First-principles data

compound, functional, remark, ΔE vs. FCC [meV/atom]
bcc Ag, MS2, doubtful: it includes the strain energy of another functional's geometry, 40.91